DFT results

GGA-PBE run on Ni2Mn3O8 (space group C2/m) finished: net magnetic moment = 5.00 μB per formula unit